PET-OMat-S (machine-learned potential) run on orthorhombic SrPdNiZn5 (space group Imm2) finished: ΔHf = -0.29 eV per atom
DFT-r2SCAN run on antifluorite Na2Se (space group Fm-3m) finished: lattice parameter a = 6.763 Å, volumetric mass density = 2.683 g/cc, average nearest-neighbor distance = 2.928 Å, Se–neighbour distance averaged over the 8 closest atoms = 2.928 Å [lab value: a = 6.81 Å (fluorite, X-ray diffraction), density = 2.5 g/cm³]
DFT-r2SCAN run on triclinic Sc5MgZr2 (space group P-1) finished: partial DOS of Sc 3d states at EF per eV and Sc atom = 1.07, partial DOS of Zr 4d states at EF per eV and Zr atom = 1.15
DFT-r2SCAN run on monoclinic VPdAu (space group C2/c) finished: rigidity modulus = 62.0 GPa, Young's modulus of elasticity = 164 GPa, Poisson's ratio σ = 0.33, volumetric mass density = 12.7 g/cc, bulk modulus under hydrostatic loading = 154 GPa, universal elastic anisotropy (AU) = 2.1
DFT-r2SCAN run on hexagonal Pb2(BO3)F (space group P6_3/m) finished: one-dimensional rms displacement of Pb atoms at 0 K = 0.036 Å, one-dimensional rms displacement of B atoms at 0 K = 0.056 Å, one-dimensional rms displacement of O atoms at 0 K = 0.064 Å, one-dimensional rms displacement of F atoms at 0 K = 0.081 Å
SCAN run on Na3InN2 (space group Ia-3) finished: atomic volume = 14.5 Å³ per atom
HSE06 + spin-orbit coupling run on orthorhombic TlAgSe (space group Pnma), electrons finished: thermopower S with 1e+18 carriers/cm³ at 600 K = -525 uV/K, thermopower S with 1e+19 carriers/cm³ at 600 K = -332 uV/K, thermopower S with 1e+20 carriers/cm³ at 600 K = -164 uV/K, thermopower S with 1e+21 carriers/cm³ at 600 K = -73 uV/K
r2SCAN+rVV10 run on monoclinic Na2PmAcSe4 (space group P2/m) finished: Pm 5d electron count per atom (filled states) = 1.8, Ac 6d electron count per atom (filled states) = 1.9, Ac 5f electron count per atom (filled states) = 0.5, mean energy of the filled actinium 5f states measured from the valence band edge = -2.02 eV, Se 4p electron count per atom (filled states) = 4.8, mean energy of the filled selenium 4p states measured from the valence band edge = -1.29 eV
DFT-r2SCAN run on NiIr2Sn4 (space group R-3m) finished: Sn 5p electron count per atom (filled states) = 2.5, mean energy of the filled tin 5p states measured from the Fermi level = -3.69 eV
DFT-r2SCAN run on hexagonal Sc3Co2ZnIn3 (space group P-62m) finished: atomic volume = 18.6 Å³ per atom
r2SCAN+rVV10 with HSE06 band edges run on monoclinic AgAuCl4 (space group C2/c), O-on-Cl substitution (OCl), 8f (0.12, 0.02, 0.41), at equilibrium with the competing phases the host would decompose into finished: formation energy (charge +1, Fermi level at VBM) = 1.47 eV, formation energy (charge 0, Fermi level at VBM) = 1.86 eV, formation energy (charge -1, Fermi level at VBM) = 3.43 eV
r2SCAN shifted to the HSE06 gap run on Zn4B2S6O25 (space group P-3) finished: refractive index perpendicular to the c axis at 589 nm = 1.65, refractive index nc at 589 nm = 1.67